{"compound": "BaSrCuP2", "space_group": "Cmc21", "system": "biaxial ε_∥ = +2%, (001) plane", "method": "r2SCAN", "cell length a [Å]": 4.223, "cell parameter along the b axis [Å]": 17.99, "cell parameter along the c axis [Å]": 7.269, "ρ [g/cm³]": 4.215, "mean nearest-neighbour distance [Å]": 2.650, "shortest Sr nearest-neighbour distance [Å]": 3.088}
{"compound": "MgZn4Se4Te", "space_group": "Imm2", "system": "biaxial ε_∥ = -2.4%, (001) plane", "method": "r2SCAN", "cell length a [Å]": 4.013, "cell parameter along the b axis [Å]": 4.014, "cell parameter along the c axis [Å]": 29.82, "ρ [g/cm³]": 5.042, "mean nearest-neighbour distance [Å]": 2.479, "shortest Zn nearest-neighbour distance [Å]": 2.454}